Calculated properties

crystal & space group & functional & result \\
\hline
HfTiSn$_3$S$_5$Se$_5$ & No. 156 & MACE-MPA-0+D3(BJ) (machine-learned potential) & conventional cell volume 343.0 Å³; number of atoms in the cell 15; volume per atom 22.87 Å³ \\
Sr$_2$CuO$_2$ClI & No. 107 & DFT-PBEsol & unit cell volume (14 atoms) 280.7 Å³ \\
fluorite-type cobalt disilicide & No. 225 & SevenNet-l3i5 (machine-learned potential) & unit cell volume (Z = 4) 154.6 Å³; volume per atom 12.88 Å³ \\
RbLi2BiCl6 & R-3 & vdW-DF-cx & cell volume V (hexagonal axes, Z = 3) 881.8 Å³ \\
Cu$_{23}$BeAl$_8$ & No. 225 & DFT (r2SCAN) & unit cell volume 1535 Å³; number of atoms in the cell 128 \\
SnGe2Si5 & R3m & DFT-PBEsol & cell volume V (hexagonal axes) 534.6 Å³; number of formula units Z 3; volume per atom 22.28 Å³ \\
TiBiAl$_2$O$_6$ & No. 146 & SevenNet-0 (machine-learned potential) & volume of the unit cell (hexagonal axes) 320.7 Å³; number of formula units Z 3; volume per atom 10.69 Å³ \\
KYb(C$_2$O$_4$)$_2$·4H$_2$O & No. 15 & r2SCAN+rVV10 & volume of the conventional unit cell 1098 Å³; number of atoms in the cell 104 \\